crystal & space group & functional & result \\
\hline
BiSbGe$_2$O$_7$ & No. 5 & SevenNet-l3i5 (machine-learned potential) & cell volume 331.2 Å³; number of atoms in the cell 22; volume per atom 15.05 Å³ \\
Cs2CaBrClI2 & Immm & PET-OMat-S (machine-learned potential) & cell volume (14 atoms) 625.2 Å³; volume per atom 44.66 Å³ \\
palladium antimonide (PdSb$_2$) & No. 205 & PET-MAD-S 1.6 (machine-learned potential) & cell volume (12 atoms) 279.0 Å³ \\
LiYbO2 & I41/amd & r2SCAN meta-GGA & cell volume (Z = 4) 188.5 Å³ \\
Co$_4$GeSi & No. 187 & DFT (PBEsol) & cell volume 64.25 Å³; number of atoms in the cell 6; volume per atom 10.71 Å³ \\
TlSbSeS & No. 11 & vdW-DF-cx & cell volume (Z = 2) 214.6 Å³ \\
indium yttrium telluride (InYTe$_2$) & No. 123 & DFT (PBEsol) & cell volume (4 atoms) 111.4 Å³; volume per atom 27.84 Å³ \\
intermetallic Hf$_2$TiAl$_3$ & No. 194 & MACE-MPA-0 (machine-learned potential) & cell volume (Z = 2) 214.1 Å³ \\
intermetallic La$_2$Lu$_2$Co$_2$Sn$_5$ & No. 8 & r2SCAN meta-GGA & cell volume (Z = 2) 532.4 Å³ \\
K$_2$Ge$_2$Se$_5$ & No. 15 & r2SCAN+rVV10 & cell volume 2181 Å³; number of formula units Z 8 \\
GeSSe & P3m1 & RPBE+D3 & cell volume 66.22 Å³; number of atoms in the cell 3 \\
cesium tungsten oxide (Cs$_2$WO$_4$) & No. 62 & r2SCAN meta-GGA & cell volume (28 atoms) 657.2 Å³ \\
Cu$_9$Be$_4$AuSi$_4$B$_2$S$_{20}$ & No. 1 & r2SCAN meta-GGA & cell volume 650.4 Å³; number of atoms in the cell 40; volume per atom 16.26 Å³ \\
WMo & Cmmm & MACE-MPA-0 (machine-learned potential) & cell volume 190.1 Å³; number of atoms in the cell 12 \\
Ga$_2$PSb & No. 115 & PET-OMat-S+D3(BJ) (machine-learned potential) & cell volume 97.19 Å³; number of atoms in the cell 4 \\
intermetallic InSn & No. 194 & r2SCAN meta-GGA & cell volume (Z = 2) 107.4 Å³ \\
In7AlP8 & Pmm2 & DFT (PBEsol) & cell volume 328.3 Å³; number of formula units Z 1 \\
GaAlAsBi & No. 25 & r2SCAN meta-GGA & cell volume (4 atoms) 108.7 Å³ \\
Mg7S3SeTe3 & R3m & DFT (PBEsol) & cell volume (hexagonal axes) 1149 Å³; number of formula units Z 3 \\
scandium rhodium indium silicide (Sc$_2$Rh$_5$InSi$_2$) & No. 127 & r2SCAN meta-GGA & cell volume 311.6 Å³; number of atoms in the cell 20; volume per atom 15.58 Å³ \\
face-centered cubic Ta & - & r2SCAN meta-GGA & cell volume 74.72 Å³; number of atoms in the cell 4 \\
intermetallic Mn$_4$Pt$_2$CuAg & No. 21 & DFT (PBEsol) & cell volume 218.0 Å³; number of formula units Z 2 \\
B20 MnGe & - & r2SCAN meta-GGA & cell volume (Z = 4) 110.6 Å³ \\
TiOBr & Pmmn & r2SCAN+U+rVV10 & cell volume 113.2 Å³; number of atoms in the cell 6 \\